First-principles data

* BaCu2GeS4 [P3121, no. 152], S-site F, Wyckoff 6c, x = 0.05, y = 0.53, z = 0.05, in the chemical potential limit that most favors the defect: r2SCAN with HSE06 band edges ΔHf (EF = E_VBM + Eg/2) 1.79 eV
* Fr2PuBr6 [P-3m1, no. 164]: r2SCAN+rVV10 formation energy per atom -1.9 eV atom⁻¹
* Cs2AgPbBr5Cl [I4mm, no. 107]: r²SCAN bulk elastic modulus 26 GPa
* CsPbSb [P63mc, no. 186]: optPBE-vdW lowest Γ-point phonon frequency excluding acoustic modes (imaginary reported as negative) 24.05 cm^-1
* FeS2O6 [P-1]: r2SCAN+U m*_DOS (electrons) 7.6 m_0, electron effective density of states (Nc) at 300 K 5.2e+20 cm^-3, E(next same-spin CB) − E(lowest CB) 0.08 eV, density-of-states mass md* for holes 21 m_0, Nv at 300 K 2.4e+21 cm^-3, energy offset ΔE to the next same-spin valence band 0.10 eV
* B6P2AsSb3 [P3m1]: HISS computed band gap 0.9 eV
* Fe2PdAl2B2 [Cmmm, no. 65], (001)-plane biaxial strain: -1.6%: PET-OMat-S (machine-learned potential) average volume per atom 10 Å3/atom
* Zr4AlGe [P4/mcc, no. 124]: r²SCAN reflectivity (450 nm) 49 %, reflectivity (550 nm) 53 %, reflectivity (633 nm) 50 %, reflectivity (650 nm) 50 %
* Ca2PbGeCl8 [P2/m, no. 10]: r2SCAN+rVV10 mh at 18° to the (001) plane normal 0.84 m_0, valence-band hole effective mass at an angle of 18° to a 2.6 m_0, effective mass of holes in the b direction 37 m_0
* La2SH4 [R-3m, no. 166]: PET-OMat-S+D3(BJ) (machine-learned potential) lowest Γ-point phonon frequency excluding acoustic modes (imaginary reported as negative) 82.68 cm^-1
* Sc5Co2In4 [Pbam, no. 55]: r²SCAN rigidity modulus 52.5 GPa, modulus of elasticity 130 GPa, Poisson coefficient 0.24, volumetric mass density 6.13 g/cm3, incompressibility K 82.4 GPa, A^U 0.16
* a-LuO1.29N0.14/4H-SiC insulator-semiconductor interface: r²SCAN (remark: a learned potential made the glass) density ρ of the insulating film 9.462 g/cm3, ε∞ of the gate dielectric 3.978